According to DFT-r2SCAN, half-Heusler SnCoTa has an electron Fröhlich coupling constant of 0.377, an electron polaron binding energy of 14 meV, an electron-polaron mass m$_{pol}$ of 1.3 m_0, a Fröhlich coupling constant α for holes of 0.380, a hole polaron binding energy of 15 meV and a hole polaron effective mass of 1.4 m_0.

At the Boltzmann equation in PET-MAD, on a structure that the potential relaxed and DFT didn't level, SnGaCuTe$_4$ [I$\bar{4}$] (temperature: 300) shows an off-diagonal share of the lattice thermal conductivity at 300 K in an MLIP-based BTE calculation of 0.78 %, a τ$_{4ph}$⁻¹/τ$_{tot}$⁻¹ for heat-carrying phonons at T = 300 K (machine-learned potential, Boltzmann equation) of 9.3 %, a κ-weighted median phonon MFP (MLIP, BTE, 300 K) of 99.9 nm, a lattice thermal conductivity κ$_a$ at 300 K (Boltzmann transport, ML potential) of 4.59 W/m·K, a bb component of the lattice thermal conductivity tensor at 300 K (BTE with MLIP force constants) of 4.59 W/m·K and a lattice thermal conductivity along the c axis at 300 K (BTE, MLIP) of 5.65 W/m·K.

At the r²SCAN+U level, PuPb$_2$TlCl$_8$ [P2/m] shows a shortest Pu–Cl bond length of 2.72 Å, a shortest Pb–Cl bond length of 2.82 Å and a shortest Tl–Cl bond length of 3.12 Å.

At the DFT-r2SCAN level, Zn$_2$AgZr$_2$ [P4/mbm] shows a bulk elastic modulus of 116 GPa.